{"formula": "Y3RhSi3", "sg": "C2/m", "xc": "DFT-r2SCAN", "hull distance [meV/atom]": 0.0, "atomization energy per atom [eV atom⁻¹]": 5.54, "total DOS at the Fermi energy [per eV per atom]": 0.52, "band value of the electronic specific heat coefficient [mJ/(mol K²)]": 8.54, "density [g/cm3]": 5.32}
{"formula": "MgCu2Zn2", "sg": "R-3m", "xc": "DFT-r2SCAN", "hull distance [meV/atom]": 70, "atomization energy per atom [eV atom⁻¹]": 2.59, "total DOS at the Fermi energy [per eV per atom]": 0.21, "band value of the electronic specific heat coefficient [mJ/(mol K²)]": 2.45, "density [g/cm3]": 6.86}
{"formula": "VCr2MgB4", "sg": "Pmmm", "xc": "PBEsol+DMFT", "Sommerfeld parameter γ [mJ/(mol K²)]": 8.472}
{"formula": "Hf6NiBi2", "sg": "P-62m", "xc": "DFT-r2SCAN", "hull distance [meV/atom]": 0.0, "atomization energy per atom [eV atom⁻¹]": 5.57, "total DOS at the Fermi energy [per eV per atom]": 0.56, "band value of the electronic specific heat coefficient [mJ/(mol K²)]": 11.88, "density [g/cm3]": 13.39, "energy of formation including the spin-orbit interaction [eV atom⁻¹]": -0.290}